| crystal | space group | system | method | remark | result |
|---|---|---|---|---|---|
| BaCrS3 | Cm | - | r²SCAN | - | n(Ba 5p) per atom summed over filled states 6.0; occupied Ba 5p band centre relative to EF -12.50 eV; n(Cr 3d) per atom summed over filled states 4.8; occupied Cr 3d band centre relative to EF -2.51 eV; n(S 3p) per atom summed over filled states 4.8; occupied S 3p band centre relative to EF -2.46 eV |
| Ag2InF5 | Cmcm | -0.5% (010) biaxial strain | r²SCAN | - | effective mass of electrons 0.51 mₑ |
| Y2V2O7 | P-1 | - | r2SCAN+U | - | ⟨V_Bader⟩(Y) 13.2 Å³; ⟨V_Bader⟩(V) 8.1 Å³; ⟨V_Bader⟩(O) 16.7 Å³ |
| ε-Fe2N-type W2C | - | - | r²SCAN | - | W-projected mean phonon frequency 139 cm-1; C-projected mean phonon frequency 656 cm-1 |
| tungsten-iridium-gold metallic glass (50 at.% W, 40 at.% Ir and 10 at.% Au) | - | - | r²SCAN | a learned potential made the glass; some cells are partly ordered | density ρ 19.6 g/cm3 |
| Cs2SrV2O7 | C2/c | - | r²SCAN | - | energy offset between the first and second valence bands 0.00 eV |
| amorphous silicon lanthanum scandium oxynitride (Si0.39La0.36Sc0.25O1.032N0.442) | - | - | a learned potential | - | density ρ 4.560 g/cm3; total atomic number density 71.595 atoms/nm³; average cation coordination number 5.559 |
| HfZr2Ni3PdAs4 | Pm | electrons | r2SCAN with spin–orbit coupling | The undoped crystal's own electrons and holes change the coefficient by 10 μV/K or more up to 10²¹ per cm³ at 300 K, up to 10²¹ at 600 K and up to 10²¹ at 900 K, and the second set's often at heavier doping and lower temperature too. Those values hang on the overlap, and on giving electrons and holes the same relaxation time. r2SCAN can close a real gap. HSE06 gives these bands no gap | 300 K Seebeck coefficient when doped to 1e+18 carriers per cubic centimeter -1 μV/K; 300 K Seebeck coefficient when doped to 1e+19 carriers per cubic centimeter -1 μV/K; 300 K Seebeck coefficient when doped to 1e+20 carriers per cubic centimeter -4 μV/K; 300 K Seebeck coefficient when doped to 1e+21 carriers per cubic centimeter -30 μV/K |
| Ba3Pd7B2 | R-3m | - | PBEsol+DMFT at 600 K with a fixed double counting, paramagnetic | - | gap in the paramagnetic DMFT spectral function 0.0 eV; mass enhancement m*/m from DFT+DMFT 1.01; DMFT Sommerfeld coefficient Cel/T per formula unit 9.3 mJ/(mol K²); largest equal-time local moment ⟨m_z²⟩^(1/2) from dynamical mean-field theory (DMFT) 0.67 μ_B; DMFT long-time local moment along one axis in the paramagnetic state, maximum over sites 0.02 μ_B |
| Ba2SrAg3 | P4/mmm | - | r²SCAN | - | worst-axis resistivity scaling figure of merit ρ0 × λ 17.5 ×10⁻¹⁶ Ω m² |
| InGaTeSe | P-6m2 | - | r²SCAN | - | theoretical energy gap 0.75 eV |
| AgGaGeO4 | I-4 | - | GGA-PBEsol | - | static εr 8.2 |
| 6R-PbI2 | R-3m | holes | HSE06 with spin–orbit coupling | - | 600 K Seebeck coefficient when doped to 1e+18 carriers per cubic centimeter 615 μV/K; 600 K Seebeck coefficient when doped to 1e+19 carriers per cubic centimeter 420 μV/K; 600 K Seebeck coefficient when doped to 1e+20 carriers per cubic centimeter 254 μV/K; 600 K Seebeck coefficient when doped to 1e+21 carriers per cubic centimeter 156 μV/K |
| Sr2Hf7O16 | R-3 | - | r²SCAN | - | averaged Sr self-IFC 132 N/m; averaged Hf self-IFC 366 N/m; averaged O self-IFC 215 N/m |
| ErAuAl | Pnma | - | r²SCAN | - | reflectance (λ = 450 nm) 46 %; reflectance (λ = 550 nm) 53 %; reflectance (λ = 633 nm) 58 %; reflectance (λ = 650 nm) 57 % |
| La6BiAs3P2 | C2/m | - | r2SCAN+rVV10 | - | reflectance (λ = 450 nm) 33 %; reflectance (λ = 550 nm) 31 %; reflectance (λ = 633 nm) 33 %; reflectance (λ = 650 nm) 34 % |